DFT results

| Formula | Symmetry | Functional | Volume of the conventional unit cell (hexagonal axes, Z = 3) [Å³] | Volume per atom [Å³] |
|---|---|---|---|---|
| rhombohedral ZnIn2SiO6 | R-3 | PET-OMat-S+D3(BJ) (machine-learned potential) | 317.2 | 10.57 |